Calculated properties

1. tetragonal Al$_{2}$GaIr$_{4}$Mg (space group P4/mmm, No. 123): DFT (r2SCAN) conventional cell volume (Z = 1) 110.2 Å³
2. tetragonal Ba$_{10}$Cl$_{3}$I$_{9}$Te$_{8}$ (space group P4, No. 75): r2SCAN+rVV10 unit cell volume 1147 Å³, number of formula units Z 1
3. tetragonal KNb$_{3}$O$_{10}$Sr$_{2}$ (space group P4/mmm, No. 123): r2SCAN+D3(BJ)-ATM volume of the unit cell 232.0 Å³, number of formula units Z 1, volume per atom 14.50 Å³
4. tetragonal Ga$_{6}$LaPd (space group P4/mmm, No. 123): BEEF-vdW unit cell volume 159.3 Å³, number of formula units Z 1